[r2SCAN+rVV10] orthorhombic Cs₂NaAlSb₂ (Ibam, no. 72): enthalpy of formation = -0.65 eV/atom
[r2SCAN+rVV10 and r2SCAN] tetragonal Ag₂(NH₃)₄SO₄ (P-42₁c, no. 114) (remark: signs depend on the cell's orientation): piezoelectric charge coefficient d14 = 3.3 pC/N, piezoelectric charge coefficient d36 = 2.9 pC/N
[DFT-r2SCAN] 54R-ZnS (R3m, no. 160): conduction-band effective mass parallel to the ab plane = 0.21 m_e, effective mass of electrons along the crystallographic c axis = 0.23 m_e; vs measured: ZnS (wurtzite, P63mc): electron mass = 0.28 m_e (in the basal plane), electron mass = 0.28 m_e (along c)
[DFT-r2SCAN] orthorhombic Fe₅Co₆Ge (Immm, no. 71): enthalpy of formation = -0.21 eV/atom